Simulation summary

* Ta5Mn4Co [P4/mmm, tetragonal]: HLE17 average DOS within approximately ±0.2 eV of the Fermi level 0.893 states/eV per atom, electron spin polarization in an energy window around E_F 16.23 %, max. atomic spin moment m_s 2.497 Bohr magnetons
* HfNbMo2N4 [P3m1, trigonal]: vdW-DF3-opt1 (remark: doubtful: the average over energy may be far from the value at the Fermi level itself, and can even change the other way) average DOS within approximately ±0.2 eV of the Fermi level 0.526 states/eV per atom